r²SCAN+rVV10 run on C5H8AgBrN2 (space group #15) finished: cell volume = 1492 Å³, number of atoms in the cell = 136
CHGNet 0.3.0+D3(BJ) (machine-learned potential) run on beta-As2Te3 (space group #166) finished: unit cell volume (hexagonal axes, Z = 3) = 404.1 Å³, volume per atom = 26.94 Å³
DFT (r2SCAN) run on Li2MgNi3H9 (space group #164) finished: conventional cell volume (15 atoms) = 102.6 Å³, volume per atom = 6.840 Å³
DFT (r2SCAN) run on Sc2Ni2Rh4C (space group #139) finished: volume of the conventional unit cell = 237.1 Å³, number of formula units Z = 2
hybrid DFT (HSE06) run on InAlSe2 (space group #15) finished: unit cell volume = 447.1 Å³, number of formula units Z = 4, volume per atom = 27.94 Å³
r²SCAN+rVV10 run on Ba2Ca2As2O (space group I4/mmm) finished: unit cell volume (14 atoms) = 372.0 Å³
HSE06+D3(BJ) run on 1T-TaSe2 finished: unit cell volume (Z = 1) = 60.58 Å³
r²SCAN+SOC run on Heusler LiAg2In finished: cell volume V = 283.5 Å³, number of formula units Z = 4, volume per atom = 17.72 Å³
rigid-ion Morse (force field) run on monoclinic Li2TiO3 finished: conventional cell volume = 437.4 Å³, number of atoms in the cell = 48, volume per atom = 9.113 Å³
r²SCAN+U run on Li5Ni5Sn2O12 (space group C2) finished: cell volume (48 atoms) = 446.9 Å³
DFT (r2SCAN) run on LiPdH (space group #123) finished: conventional cell volume = 30.27 Å³, number of formula units Z = 1
DFT (LDA) run on Sr2HfSnO6 (space group #87) finished: conventional cell volume = 259.3 Å³, number of formula units Z = 2, volume per atom = 12.97 Å³
PET-MAD-S 1.6 (machine-learned potential) run on MgB2 (space group Cmmm) finished: cell volume (6 atoms) = 56.25 Å³, volume per atom = 9.376 Å³
EAM (force field) run on Ni3Co2Pt (space group #6) finished: volume of the conventional unit cell (Z = 2) = 136.7 Å³
DFT (r2SCAN) run on B2 ScCu (space group Pm-3m) finished: volume of the conventional unit cell = 33.90 Å³, number of atoms in the cell = 2, volume per atom = 16.95 Å³
DFT (r2SCAN) run on TcCl3 (space group #167) finished: volume of the conventional unit cell (hexagonal axes, 24 atoms) = 505.0 Å³
DFT (r2SCAN) run on SrCaPbSnO6 (space group #7) finished: unit-cell volume = 270.7 Å³, number of atoms in the cell = 20
DFT (r2SCAN) run on SrCaSn3O8 (space group #8) finished: volume of the unit cell (Z = 2) = 374.3 Å³
DFT (r2SCAN) run on YPdH3 (space group Cmcm) finished: conventional cell volume = 206.4 Å³, number of formula units Z = 4, volume per atom = 10.32 Å³
DFT (r2SCAN) run on LiNiAc2O6 (space group #225) finished: unit cell volume = 468.0 Å³, number of atoms in the cell = 40, volume per atom = 11.70 Å³
MS-PBEl run on TaV2W3 (space group #38) finished: unit cell volume (12 atoms) = 182.8 Å³
DFT-PBE run on InAgO (space group #111) finished: unit cell volume = 252.8 Å³, number of formula units Z = 4
DFT (r2SCAN) run on La3AlO (space group Pm-3m) finished: unit cell volume = 127.9 Å³, number of formula units Z = 1
DFT (r2SCAN) run on La3Mg3Ru2 (space group #12) finished: unit cell volume (16 atoms) = 413.4 Å³